DFT results

crystal & space group & theory & result & observed \\
\hline
monoclinic lanthanum cadmium platinum oxide La2CdPtO6 & P2_1/c, #14 & r2SCAN & E above hull 0.0 meV/atom; E_coh per atom 5.54 eV atom⁻¹; density ρ 8.26 g/cc; formation energy E_f calculated with spin–orbit coupling (SOC) -2.381 eV atom⁻¹ & - \\
C12H6Cl2N4O5 & P-1 & r2SCAN+rVV10 & E above hull 569 meV/atom; E_coh per atom 4.93 eV atom⁻¹; density ρ 1.75 g/cc & - \\
tetragonal cesium indium chloride Cs4InCl5 & I4, #79 & r2SCAN+rVV10 & E above hull 63 meV/atom; E_coh per atom 3.27 eV atom⁻¹; density ρ 3.55 g/cc & - \\
wurtzite boron phosphide & P6_3mc, #186 & r2SCAN & E above hull 14 meV/atom; E_coh per atom 5.26 eV atom⁻¹; density ρ 2.97 g/cc & BP (F-43m): cohesive energy = 229 kcal/mol (four-coordinate structure), density = 2.89 g/cm³ \\
monoclinic zirconium titanium oxide Zr5Ti7O24 & Pc, #7 & r2SCAN & E above hull 13 meV/atom; E_coh per atom 7.08 eV atom⁻¹; density ρ 5.05 g/cc & - \\
trigonal rubidium calcium ruthenium chloride RbCaRuCl6 & P312, #149 & r2SCAN+rVV10 & E above hull 69 meV/atom; E_coh per atom 3.74 eV atom⁻¹; density ρ 2.69 g/cc & - \\
orthorhombic silver bismuth aluminum sulfide Ag2BiAlS4 & Pmn2_1, #31 & r2SCAN & E above hull 56 meV/atom; E_coh per atom 3.49 eV atom⁻¹; density ρ 5.04 g/cc; formation energy E_f calculated with spin–orbit coupling (SOC) -0.524 eV atom⁻¹ & - \\
monoclinic strontium manganese oxide Sr2MnO4 & P2_1/c, #14 & r2SCAN+U & E above hull 163 meV/atom; density ρ 4.71 g/cc & - \\